DFT results

Calculations on Zn3Al2Te6 [C2] with r2SCAN+rVV10 yield a compression modulus of 41 GPa.
Calculations on Cr2Sr5N6 [C2/c] with r2SCAN yield an E above hull of 67 meV/atom, a crystal binding energy relative to isolated atoms of 4.40 eV per atom and a ρ of 4.70 g/cm³.
With r2SCAN, we obtain for Fe-57 Moessbauer spectrometry of FeSc2B6 [Pbam] a Fe Mössbauer isomer shift with respect to α-iron of 0.14 mm/s, a QS(Fe) of -0.61 mm/s, an EFG Vzz (Fe) of -3.25 ×10²¹ V/m² and an iron electric field gradient (EFG) asymmetry parameter of 0.90.
With r2SCAN, we obtain for RbCaN3H6 [C2/c] an E above hull of 0.0 meV/atom, a crystal binding energy relative to isolated atoms of 3.42 eV per atom and a ρ of 2.23 g/cm³.
Calculations on Fe12U2P7 [P-6] with r2SCAN yield a 6d orbital population per U atom (occupied states) of 3.2, a 5f orbital population per U atom (occupied states) of 2.9, a centroid of the occupied U 5f PDOS (EF = 0) of -1.04 eV, a 3d orbital population per Fe atom (occupied states) of 6.9, a centroid of the occupied Fe 3d PDOS (EF = 0) of -2.35 eV and a 3p orbital population per P atom (occupied states) of 3.6.
Calculations on Cr2PmCsO8 [P-3m1] with r2SCAN yield an effective mass of electrons in the (001) plane of 1.5 m_0 and a me* along c of 4.6 m_0.
Calculations on YSr2LiTe4 [P2/m] with r2SCAN+rVV10 yield an electron mass parallel to the b-axis of 0.25 m_0, an effective electron mass m*e (∥ [101]) of 0.30 m_0 and an effective electron mass m*e (∥ [10−1]) of 3.9 m_0.
With LDA, we obtain for ZnCd3O4 [P-43m] (biaxially strained by +1% in the (110) plane) a volume of 15 Å³ per atom.
With HSE06, we obtain for Ga2NiAg2Te5 [Cm] a volume of 30 Å³ per atom.
With r2SCAN+rVV10, we obtain for Bi2Fr3Cl9 [P-3m1] a mean atoms-in-molecules (AIM) basin volume for Fr of 43.1 Å^3, a mean atoms-in-molecules (AIM) basin volume for Bi of 19.9 Å^3 and a mean atoms-in-molecules (AIM) basin volume for Cl of 33.6 Å^3.
Calculations on C2H8Cl3MnN [P2_1/c] with r2SCAN+rVV10 yield an elastic tensor component C44 of 9.4 GPa, an elastic tensor component C55 of 7.3 GPa, an elastic tensor component C66 of 6.3 GPa, an elastic tensor component C15 of 1.4 GPa, an elastic tensor component C25 of 1.0 GPa and an elastic tensor component C35 of -5.3 GPa.
Calculations on Pd4Zr2HfAs4 [Pm] with r2SCAN (remark: metallic, and in good metals electrons carry most of the heat) yield a B/G of 2.41, a longitudinal elastic wave velocity (vl) of 4.82 km s⁻¹, a shear-wave speed cs of 2.49 km s⁻¹, an average elastic wave velocity vm of 2.79 km s⁻¹, a Debye temperature of 316 K and a minimum lattice thermal conductivity κ_min of 0.79 W/mK.